Calculated properties

Nb8Si in I4/mmm was studied in HSE12, where its unit-cell volume equals 312.0 Å³ and its number of atoms in the cell equals 18.
Within PBE+D4, CdIn2 in I4/mmm is found to have a unit-cell volume of 152.1 Å³ and a number of atoms in the cell of 6.
Within RPBE, corundum-type Mg4Ta2O9 in P-3c1 is found to have a unit-cell volume (30 atoms) of 342.3 Å³.
Within HSE06, Ag3Au3O4 in R-3m is found to have a unit-cell volume (hexagonal axes, Z = 3) of 517.1 Å³.
KThSe4 in Cmmm was studied in r2SCAN+rVV10, where its unit-cell volume (12 atoms) equals 358.6 Å³ and its volume per atom equals 29.88 Å³.
Within SG4, Au2Pd2Zn in Fmmm is found to have a unit-cell volume (Z = 4) of 302.8 Å³ and a volume per atom of 15.14 Å³.
AgAu5 in Cmmm was studied in r2SCAN, where its unit-cell volume (Z = 2) equals 209.8 Å³ and its volume per atom equals 17.49 Å³.
Zr4ZnC2S in P-6m2 was studied in r2SCAN, where its unit-cell volume (8 atoms) equals 130.6 Å³.
Within SCAN, Ba2Zr2N5 in P4/mmm is found to have a unit-cell volume of 158.6 Å³ and a number of atoms in the cell of 9.
Within HSE06, H8SnSr2 in C2/m is found to have a unit-cell volume of 323.9 Å³ and a number of atoms in the cell of 22.
AsHLi4 in I41/a was studied in WC, where its unit-cell volume (Z = 4) equals 359.9 Å³.
Within r2SCAN, Ru4Sb2Ti3 in R3m is found to have a unit-cell volume (hexagonal axes) of 439.8 Å³ and a number of formula units Z of 3.
Within HSE06, Al4Ca2CuGa3 in P-4m2 is found to have a unit-cell volume of 195.3 Å³ and a number of atoms in the cell of 10.
CaSe3V in Pnma was studied in HSEsol, where its unit-cell volume (20 atoms) equals 422.3 Å³.
Within PBEsol, SrLi2SiTe4 in I222 is found to have a unit-cell volume of 462.3 Å³, a number of formula units Z of 2 and a volume per atom of 28.89 Å³.
C3Hf3N3Nb2Zr in Pm was studied in PBEsol, where its unit-cell volume (Z = 1) equals 138.0 Å³.